Computed values

C28H22N4 (P-1); r2SCAN+rVV10; electron effective mass m*: 1.70 m0
Sr2NiIrGa4 (Amm2); r2SCAN; Im ε_inter at ħω = 0.5 eV: 63; Im ε_inter at ħω = 0.75 eV: 49; Im ε_inter at ħω = 1 eV: 32; Im ε_inter at ħω = 1.25 eV: 26; Im ε_inter at ħω = 1.5 eV: 21; Im ε_inter at ħω = 2 eV: 11
pyrochlore bismuth platinate, interstitial H (H_i); r2SCAN with HSE06 band edges; number of unpaired electrons (q = +1): 0.00; number of unpaired electrons (q = 0): 1
ScDyP2 (R-3m, No. 166); r2SCAN (remark: 4f moments left out); magnetic moment per atom: 0.00 μB per atom
GaAlO3 (Pna21), electrons; HSE06 + SOC; Seebeck coefficient (1e+18 cm⁻³ doping, 300 K): -357 uV/K; Seebeck coefficient (1e+19 cm⁻³ doping, 300 K): -171 uV/K; Seebeck coefficient (1e+20 cm⁻³ doping, 300 K): -49 uV/K
Rb2SI4 (I4/mmm, No. 139); r2SCAN; cell volume per atom: 46.6 Å^3/atom
ordered La2Ga0.5Al0.5 (C2/m, No. 12); r2SCAN; shear modulus of elasticity: 22.4 GPa; elastic modulus (E): 55.6 GPa; Poisson's ratio ν: 0.24; mass density: 6.09 g/cm³; B: 33.4 GPa; elastic anisotropy index Aᵁ: 0.72
SnZnSr (P63/mmc, No. 194); r2SCAN; wavenumber of the lowest-lying optical phonon at the Brillouin zone centre (negative if imaginary): 61.06 cm-1
Zr5InS8 (Cm, No. 8); r2SCAN; cell volume per atom: 22.3 Å^3/atom
Sr4AgAu3 (Pmm2); r2SCAN (remark: metallic, and in good metals electrons carry most of the heat); K/G: 2.19; compressional wave velocity: 2.95 km s⁻¹; transverse acoustic velocity: 1.57 km s⁻¹; mean sound velocity vm: 1.75 km s⁻¹; Debye characteristic temperature: 168 K; minimum phonon thermal conductivity: 0.35 W/(m·K)
Sr-ended SrHfO3 (010) (orthorhombic perovskite structure)/Ir (001) interface; r2SCAN+rVV10 (remark: this method failed a lab check: a work of adhesion's change between two substrates); work of interfacial separation per unit area: 1.37 J/m2; Wad (capped at 2γ_metal): 1.37 J/m2; Young's contact angle: 128 deg
InCuNi2 (I4/mmm, No. 139); r2SCAN; nickel 3d density of states at the Fermi energy per eV per nickel atom: 0.37; copper 3d density of states at the Fermi energy per eV per copper atom: 0.11; indium 5s density of states at the Fermi energy per eV per indium atom: 0.048; indium 5p density of states at the Fermi energy per eV per indium atom: 0.25
C24H28N4O14 (P1, No. 1); r2SCAN+rVV10; minimum H–O interatomic distance: 0.97 Å; minimum H–N interatomic distance: 1.02 Å; minimum C–H interatomic distance: 1.08 Å; minimum C–O interatomic distance: 1.22 Å; minimum C–N interatomic distance: 1.32 Å; C–C nearest-neighbor distance: 1.35 Å
ordered Hg0.6Zn0.4S (Cm, No. 8); PBEsol; ΔEf: -0.42 eV/atom
Ga2ZnAg3 (Pmmn, No. 59); r2SCAN; zinc electric field gradient (Vzz): -3.09 ×10²¹ V/m²; (Vxx − Vyy)/Vzz at the Zn site: 0.14; modulus of the zinc nuclear quadrupole coupling e²Qq/h: 9.12 MHz; max. NQR freq. (Zn): 2.72 MHz; gallium electric field gradient (Vzz): -4.24 ×10²¹ V/m²; (Vxx − Vyy)/Vzz at the Ga site: 0.34
MoTi4Zr2N7 (C2/m, No. 12); PET-MAD-S 1.6 (machine-learned potential); ΔEf: -1.71 eV/atom
SnMg14Sb (P-6m2, No. 187); r2SCAN; real part of the dielectric function at 633 nm: -32; optical dielectric constant (imaginary part, 633 nm): 23
ZnAu4Mg2Y (R-3m, No. 166); r2SCAN; yttrium 4d density of states at the Fermi energy per eV per yttrium atom: 1.05; gold 5d density of states at the Fermi energy per eV per gold atom: 0.072; zinc 3d density of states at the Fermi energy per eV per zinc atom: 0.006
Sc3CSe2 (Immm); r2SCAN; unscreened free-carrier plasma energy ħω_p: 3.57 eV; minimum unscreened plasma energy over polarizations: 2.50 eV; lowest bulk plasmon energy: 1.31 eV; onset of interband transitions: 0.34 eV; width of the transparency window above the plasmon: 0.35 eV; absorptance averaged over the solar spectrum in the opaque limit: 63 %
Mn4OF6 (P42/nmc, No. 137); r2SCAN+U; energy above hull (E_hull): 4 meV atom⁻¹; mass density: 4.39 g/cm³
tetragonal YNbO4 (I41/a), N on O's site; r2SCAN with HSE06 band edges (remark: further charges may be stable); number of unpaired electrons (q = +3): 0.00; number of unpaired electrons (q = +2): 1; number of unpaired electrons (q = +1): 0.00; number of unpaired electrons (q = -1): 0.00
Ge2Sn9C5 (R3m, No. 160); PBEsol; density of electronic states g(E) within roughly 0.4 eV on either side of the Fermi level: 0.370 states/eV per atom
SnZn2Sc2 (P4/mbm, No. 127); r2SCAN; cell volume per atom: 19.5 Å^3/atom
wolframite-type indium niobate, (11-1) facet; r2SCAN; surface energy: 0.99 J/m2
YSr3Se4 (Cmmm, No. 65); r2SCAN+rVV10; CIE L*: 36; a* (CIELAB colour): -3; yellowness (b*): -13; CIE 1976 a,b chroma: 14
Ag (111) on a CsS (011) substrate; r2SCAN+rVV10; shortest film–substrate distance: 3.00 Å; interfacial dipole: 2.10 eV
Ga2Y4N (I4/mmm, No. 139); r2SCAN; cell volume per atom: 23.3 Å^3/atom
Rh6PtAl (C2/m); r2SCAN; average interband ε₂ between 800 and 2500 nm: 106
PaAgKTe3 (Cmcm, No. 63); HSE06; computed minimum direct band gap: 1.99 eV
Co2MgP2 (I4/mmm, No. 139); r2SCAN; shear modulus of elasticity: 77.3 GPa; elastic modulus (E): 199 GPa; Poisson's ratio ν: 0.29; mass density: 5.34 g/cm³; B: 154 GPa; elastic anisotropy index Aᵁ: 0.19
BeAgPO4 (I-4, No. 82); r2SCAN; (Vxx − Vyy)/Vzz at the O site: 0.40; modulus of the oxygen nuclear quadrupole coupling e²Qq/h: 5.72 MHz; max. NQR freq. (O): 1.67 MHz
C5H8F4N2O (C2/c, No. 15); r2SCAN+rVV10; minimum C–H interatomic distance: 1.09 Å; minimum N–F interatomic distance: 1.41 Å; minimum C–O interatomic distance: 1.45 Å; C–C nearest-neighbor distance: 1.52 Å